DFT results

Formula & Symmetry & System & Method & Remark & Result \\
\hline
Y6Si2AsTe3 & P-1 & neutral tellurium-site vacancy (site 2 of 2), 36-atom simulation cell & HSE06 & - & DOS within ~0.4 eV of EF 0.247 states/eV per atom \\
Ba2Sb2As3P & P1 & - & HSE06 & doubtful: it includes the strain energy of another functional's geometry & mixing energy relative to BaSbAs2 and BaSbP2 in the C2/m structure 6.243 meV atom⁻¹ \\
CaZn2O10P2 & C2/c & - & r2SCAN & - & max. phonon frequency 1611 cm-1; DOS-weighted average phonon frequency ωav 441 cm-1; θD (from mean phonon frequency) 846 K; largest frequency gap in the phonon band structure 435 cm-1; zero-point vibrational energy 82.1 meV atom⁻¹; constant-volume specific heat capacity at 298 K 0.666 kJ/(kg K) \\
Mn5FeN2 & Cmmm & (010) surface & RPBE & - & E_ads(H) from RPBE -0.26 eV; E_ads(N) from RPBE -0.76 eV; RPBE adsorption energy of H relative to that of N 0.49 eV \\
Ta2Si & I4/mcm & - & isotropic Eliashberg theory in r2SCAN & - & isotropic Eliashberg Tc (r2SCAN) 0.3 K \\
Pt9RuW2 & P4/mmm & - & PBEsol+DMFT & - & long-time d-shell moment in the paramagnet (maximum over sites) 0.650 μ_B; instantaneous d-shell moment (maximum over sites) 1.679 μ_B; quasiparticle mass enhancement 1.166 \\
PuIn2NaBr6 & R3 & - & r2SCAN+rVV10 & - & average volume per atom 34.2 A^3/atom \\
Hg2GeTe4 & I-42m & - & r2SCAN+rVV10 & - & incompressibility 28 GPa \\
Fe(110)/1L-WSSe (S side down) junction & - & - & r2SCAN+rVV10 with HSE06 band edges & this method failed a lab check: a barrier's change between two contacts, against spectra & electron barrier height 0.641 eV; hole barrier height 1.29 eV \\
In2O5As & P-1 & - & r2SCAN & - & elastic stiffness constant C45 5.3 GPa; elastic stiffness constant C46 -5.9 GPa; elastic stiffness constant C56 9.0 GPa \\
Al3AgY2 & Cm & - & r2SCAN & - & elastic stiffness constant C11 148 GPa; elastic stiffness constant C12 51.4 GPa; elastic stiffness constant C13 35.7 GPa; elastic stiffness constant C22 151 GPa; elastic stiffness constant C23 53.2 GPa; elastic stiffness constant C33 150 GPa \\
RbSbS2 & P-1 & Rb–Sb antisite pair, charge: 0 & r2SCAN+rVV10 & - & formation energy of a pair of neighbouring anti-site defects 0.90 eV \\
Ba6AgAu & R-3 & - & r2SCAN & - & asymmetry parameter η of the Ba EFG tensor 0.17; asymmetry parameter η of the Ag EFG tensor 0.00 \\
Ca2NbIr3 & P63/mmc & - & r2SCAN & - & imaginary dielectric function ε2 (interband only) at 3 eV 17; imaginary dielectric function ε2 (interband only) at 5 eV 8.0 \\
MoTi3Si2 & Fmm2 & - & r2SCAN & - & DOS within ~0.2 eV of EF 0.727 states/eV per atom \\
InAgF6 & R-3 & - & r2SCAN & - & Néel transition temperature 28 K; mean-field ordering temperature 35 K; Curie–Weiss θ -28 K; magnon bandwidth W 9.8 meV; highest magnon speed 6.0 km s⁻¹; min. magnon speed 3.6 km s⁻¹ \\
Ca6Sn2NF & Fm-3m & at 300 K & r2SCAN & - & ω at 50% κph accumulation (100 nm grains) 72 cm-1; ω at 90% κph accumulation (100 nm grains) 155 cm-1 \\
Li5ScO4 & Pbca & temperature: 300 & r2SCAN & - & four-phonon scattering fraction for heat-carrying modes at room temperature from the Boltzmann transport equation with r2SCAN 4.9 %; r2SCAN BTE mean free path Λ50 at 50% thermal conductivity accumulation at room temperature 21.0 nm \\
LaYO2CN2 & P3m1 & - & r2SCAN & - & Fröhlich coupling constant α for holes 5.72; average ħω_LO 62 meV \\
CsRbAu2O4 & Amm2 & at 3 GPa & PBEsol & - & softest optical mode frequency at q = 0 (negative if unstable) 45.43 cm-1 \\
La4Bi3Se & P2/c & (10-1) surface & r2SCAN+rVV10 & - & workfunction 3.29 eV \\
Mo9Nb2Ti & Immm & - & HSE06 & - & average volume per atom 15.7 A^3/atom \\
1L-MoSe2 covered by amorphous AlO0.33N0.78 & - & - & dielectric-dependent PBE0 & a learned potential made the glass; this method failed its lab check & calculated band-gap energy of the gate insulator 4.363 eV \\
BiBO3 & P21/c & hydrogen in an interstitial position, at the chemical potential limit most favorable to the defect & r2SCAN with HSE06 band edges & - & formation energy with the Fermi level at midgap 0.99 eV \\